Within WC, tetragonal CuRh (P4/mmm) (remark: doubtful: it includes the strain energy of another functional's geometry) is found to have an enthalpy of mixing ΔH<sub>mix</sub> with respect to pure Fm-3m rhodium and Fm-3m copper of 159.8 meV/atom.